Calculated properties

When LaGaAl [P-6m2] is calculated with r2SCAN, the average La Bader charge is 1.43 e, the average Ga Bader charge is -2.01 e and the average Al Bader charge is 0.58 e.